{"formula": "rhombohedral Pb3Si5", "sg": "R3m", "xc": "PBE", "volume of the conventional unit cell (hexagonal axes) [Å³]": 672.3, "number of formula units Z": 3}
{"formula": "monoclinic NiSeS", "sg": "P21/c", "xc": "PET-OMat-S (machine-learned potential)", "unit cell volume (Z = 4) [Å³]": 195.6}